Calculated properties

Formula, Space group, Method, Wavelength (dip in reflectance) [nm], Reflectance (dip in reflectance) [%]
Ag2Au4CaGe, "R-3m, No. 166", r²SCAN, 520, 66
GaMgPtRu, "Pmmm, No. 47", r²SCAN, 660, 49
PdRuTi2, "P4/mmm, No. 123", r²SCAN, 530, 44
Ca5In, "P4/mmm, No. 123", r²SCAN, 400, 39